First-principles data

Zr4TaGe3 (space group I4/mcm); DFT-PBEsol; unit cell volume: 589.0 Å³; number of formula units Z: 4
CoVS4 (space group Cmmm); DFT (LDA); unit-cell volume: 184.1 Å³; number of formula units Z: 2
Sc2Ni2Sn (space group P4/mbm); DFT-PBE; unit cell volume (Z = 2): 171.9 Å³
Be2Zn2STe3 (space group P-4m2); MACE-MPA-0 (machine-learned potential); volume of the unit cell: 189.6 Å³; number of formula units Z: 1; volume per atom: 23.70 Å³
TiAs2O6F2 (space group P-3m1); SevenNet-0+D3(BJ) (machine-learned potential); volume of the conventional unit cell: 161.8 Å³; number of atoms in the cell: 11
InCl (space group F-43m); r2SCAN+rVV10; unit cell volume (8 atoms): 343.1 Å³; volume per atom: 42.89 Å³
hexagonal-diamond Ge; revPBE; volume of the unit cell: 97.62 Å³; number of atoms in the cell: 4
HfZr3S8 (space group I-42m); DFT-PBE; unit cell volume: 502.5 Å³; number of atoms in the cell: 24
Li2Ga2SiS6 (space group Cc); SevenNet-0 (machine-learned potential); volume of the conventional unit cell (44 atoms): 947.9 Å³
LaTi2B2 (space group I4/mmm); DFT (r2SCAN); volume of the unit cell: 172.2 Å³; number of atoms in the cell: 10
theophrastite (H2NiO2); r2SCAN+rVV10; volume of the unit cell (5 atoms): 37.46 Å³
Cu2O (space group Ima2); r2SCAN+U+rVV10; unit-cell volume (Z = 24): 916.6 Å³
In2O (space group Pn-3m); PET-MAD-S 1.6 (machine-learned potential); cell volume: 123.9 Å³; number of formula units Z: 2; volume per atom: 20.65 Å³
InGa4Al (space group C2/m); PET-OMat-S (machine-learned potential); volume of the conventional unit cell: 248.0 Å³; number of formula units Z: 2
coloradoite (HgTe); PW91; volume of the conventional unit cell (Z = 4): 293.2 Å³
V6PtAl5 (space group Immm); DFT (r2SCAN); conventional cell volume (24 atoms): 348.0 Å³; volume per atom: 14.50 Å³